Within r2SCAN, rhombohedral La3Y2 (R-3m) is found to have an E_form of 0.01 eV per atom.
Within r2SCAN, the 119Sn Mössbauer effect in monoclinic SrCu2Sn2 (C2/m) is found to have a Sn Mössbauer isomer shift with respect to CaSnO3 or SnO2 of 1.97 mm/s, a Sn quadrupole splitting of 1.91 mm/s, an electric field gradient Vzz at Sn of -20.4 ×10²¹ V/m² and a quadrupole asymmetry parameter for tin of 0.91.
Ti6In2N (P-3m1) (at 3 GPa) was studied in r2SCAN, where its atomic volume equals 15.9 Å^3/atom.
Within r2SCAN+rVV10 with HSE06 band edges, a cubic ScAl3(110)/cubic In2O3(110) stack (remark: this method failed a lab check: a barrier's change between two metals on one substrate) is found to have an n-type SBH of -0.601 eV and a p-type SBH of 3.20 eV.
orthorhombic Pb3O2Br2 (Pnma) was studied in r2SCAN+rVV10 shifted to the HSE06 gap, where its static refractive index n(0) equals 2.28, its high-frequency relative permittivity equals 5.19, its refractive index n (λ = 589 nm) equals 2.39, its birefringence Δn at long wavelengths equals 0.034, its birefringence value (Δn) at λ = 589 nm equals 0.053 and its Abbe value equals 15.
Within HSE06, NiSc3O6 (P-1) is found to have an atomic volume of 11.1 Å^3/atom.
tetragonal ScZrGa (I4mm) (on the lattice of ScZrAl) was studied in HSE12 (remark: without LO-TO splitting), where its maximum zone-center phonon frequency (no LO-TO splitting) equals 236 cm-1.
Within r2SCAN, LaPt4In (F-43m) is found to have a CIELAB lightness L* of 81, a CIELAB red-green coordinate a* of -4, a CIELAB b* of 2 and a colour coordinate C* (CIELAB) of 5.
Within PBEsol, orthorhombic triiron boride is found to have an electron–phonon transport coupling constant λtr for minority-spin carriers of 0.74.
fergusonite lutetium niobate (at 300 K) was studied in r2SCAN, where its cubic anharmonic force as a percentage of the harmonic force at classical thermal displacements equals 14, its percentage contribution of four-phonon processes to the scattering of heat-carrying phonons equals 7 and its coherence contribution to lattice thermal conductivity in percent equals 8.
cubic MgZn3S4 (P-43m) was studied in r2SCAN, where its high-frequency relative permittivity equals 4.97, its ε_ion equals 3.01, its refr. index equals 2.23, its n_max − n_min equals 0.000, its sub-bandgap reflectance equals 0.145 and its clamped-ion polarisability equals 22.1 Å³ per formula unit.
LaOs2 on a Ge(100) substrate was studied in r2SCAN, where its γ_int equals -1.05 J m-2.
Within HSE06, monoclinic ZnInGa3 (Cm) is found to have a DOS near EF (about ±0.2 eV) of 0.349 states/eV per atom.
Within r2SCAN+rVV10 with HSE06 band edges, F-43m BeS(110) on C2/c Nb2O5(100) is found to have a valence band offset Ev(BeS) − Ev(Nb2O5) of 2.44 eV and a conduction band offset Ec(BeS) − Ec(Nb2O5) of 2.41 eV.
C2N2 (Pbca) was studied in HSE06, where its computed band gap equals 6.23 eV.
Within r2SCAN, interstitial F in amorphous In2O3 (mean over sites) (remark: the same calculation in HSE06 failed its lab check; a learned potential made the glass) is found to have a (0/-) thermodynamic transition level above the valence band edge of 0.36 eV.
tetragonal CaB2C2 (I4/mcm) was studied in r2SCAN with spin–orbit coupling (remark: The undoped crystal's own electrons and holes change the coefficient by 10 μV/K or more up to 10¹⁸ per cm³ at 600 K and up to 10¹⁹ at 900 K, and the second set's often at heavier doping and lower temperature too. Those values hang on the gap, and on giving electrons and holes the same relaxation time. r2SCAN usually makes a gap too narrow. HSE06 gives these bands a gap of 0.98 eV), where its thermopower of the undoped material at 600 K assuming DOS-proportional scattering equals -275 uV/K and its thermopower of the undoped material at 900 K assuming DOS-proportional scattering equals -249 uV/K.
Within r2SCAN+rVV10, monoclinic TlZnInS3 (P21/m) is found to have an atomic volume of 23.9 Å^3/atom.
The (10-11) surface of Nb2GaC MAX phase (P63/mmc) (ending in half a plane of C over Ga) was studied in r2SCAN, where its workfunction equals 4.28 eV.
Within r2SCAN, Ca6Ag16N (Im-3m) is found to have a shear modulus G of 28.0 GPa, a Young modulus of 74.5 GPa, a Poisson's ratio ν of 0.33, a density of 7.03 g/cm³, a bulk modulus of 73.9 GPa and a universal anisotropy index A^U of 0.26.
Mg2CoCr3S8 (R-3m) (at 300 K) was studied in r2SCAN, where its phonon frequency at which cumulative κ_lat reaches 50% of the total equals 64 cm-1 and its phonon frequency at which cumulative κ_lat reaches 90% of the total equals 165 cm-1.
Cr2HfS4 (C2/m) was studied in r2SCAN, where its computed Eg^SOC equals 0.00 eV.
Within r2SCAN+rVV10 with HSE06 band edges, zircon-type GdVO4(110) covered by wurtz-stannite Cu2CdSiSe4(110) (remark: 4f levels left out) is found to have a valence band offset Ev(Cu2CdSiSe4) − Ev(GdVO4) of 3.41 eV and a conduction band offset Ec(Cu2CdSiSe4) − Ec(GdVO4) of 0.52 eV.
Within r2SCAN, cubic Cs2SrCaBr6 (Fm-3m) (remark: doubtful) is found to have a hole conductivity effective mass (directional harmonic mean) of 1.552 m0.